First-principles data

We ran r2SCAN+rVV10 on CuAlTe2 (110) [I-42d] with a CuAlS2 (110) [I-42d] overlayer and found that its W_sep is 0.396 J m-2, its shortest distance across the interface is 2.27 Å and its potential step due to the interface dipole is 0.407 eV. When KrF2 (101) [I4/mmm] with a BN (110) [F-43m] overlayer is calculated with r2SCAN+rVV10, the W_sep is 2.16 J m-2, the shortest distance across the interface is 1.33 Å and the potential step due to the interface dipole is -0.0869 eV. We ran r2SCAN+rVV10 on Ti5Si4 (001) [P4_12_12] with a VN (100) [Fm-3m] overlayer and found that its W_sep is 3.01 J m-2, its shortest distance across the interface is 1.85 Å and its contact potential is -0.08 eV. When CrB (010) [Cmcm] with a Nb (100) [Im-3m] overlayer is calculated with r2SCAN+rVV10, the W_sep is 5.16 J m-2, the shortest distance across the interface is 2.42 Å and the contact potential is -0.50 eV. When AgInSe2 (110) [I-42d] with a Ni3Se2 (01-12) [R32] overlayer is calculated with r2SCAN+rVV10 (remark: this method failed a lab check: work of separation), the W_sep is 0.97 J m-2. We ran r2SCAN+rVV10 on Im-3m Fe(110) on Pnma Cr3C(010) and found that its W_sep is 5.98 J m-2, its shortest distance across the interface is 2.26 Å and its contact potential is 0.26 eV. When AgTcO4 (001) [I4_1/a] with a Rh (100) [Fm-3m] overlayer is calculated with r2SCAN+rVV10 (remark: this method failed a lab check: work of separation), the W_sep is 1.58 J m-2. When KInTe2 (211) [I4/mcm] with a CaO2 (001) [I4/mmm] overlayer is calculated with r2SCAN+rVV10, the W_sep is 0.350 J m-2, the shortest distance across the interface is 2.67 Å and the potential step due to the interface dipole is -0.104 eV. We ran r2SCAN+rVV10 on I-42d AgAlS2(101) on Pm-3m LaAlO3(110) and found that its W_sep is 1.41 J m-2, its shortest distance across the interface is 1.75 Å and its potential step due to the interface dipole is 1.42 eV. We ran r2SCAN+rVV10 on Pmmn Cu3Al(001) on Pm-3m RuAl(110) and found that its W_sep is 3.81 J m-2, its shortest distance across the interface is 2.30 Å and its contact potential is -0.04 eV. We ran r2SCAN+rVV10 on YAlO3 (100) [Pnma] with a CoSi (110) [P2_13] overlayer, fit 2 (remark: this method failed a lab check: work of separation) and found that its W_sep is 1.32 J m-2. When F-43m BP(110) on I-4 BPO4(100) is calculated with r2SCAN+rVV10, the W_sep is 0.505 J m-2, the shortest distance across the interface is 1.48 Å and the potential step due to the interface dipole is -1.07 eV.